We ran r2SCAN + spin-orbit coupling on silver diphosphide (P21/c) (remark: The undoped crystal's own electrons and holes change the coefficient by 10 μV/K or more up to 10¹⁸ per cm³ at 900 K, and the second set's often at heavier doping and lower temperature too. Those values hang on the gap, and on giving electrons and holes the same relaxation time. r2SCAN usually makes a gap too narrow. HSE06 gives these bands a gap of 1.23 eV) and found that its undoped thermopower at 600 K with ∇T along the direction of best electrical conduction is 225 uV/K, its undoped thermopower at 900 K with ∇T along the direction of best electrical conduction is 160 uV/K, its intrinsic S at T = 600 K along the principal axis with the second-largest σ is 134 uV/K, its intrinsic S at T = 900 K along the principal axis with the second-largest σ is 86 uV/K, its thermoelectric power of the undoped crystal along its least conducting principal axis at 600 K is -322 uV/K and its thermoelectric power of the undoped crystal along its least conducting principal axis at 900 K is -124 uV/K. We ran HSE06 + spin-orbit coupling on PdSe4Sn (C2/m) and found that its thermoelectric power of the undoped crystal along its least conducting principal axis at room temperature is 267 uV/K, its thermoelectric power of the undoped crystal along its least conducting principal axis at 600 K is 94 uV/K and its thermoelectric power of the undoped crystal along its least conducting principal axis at 900 K is 38 uV/K.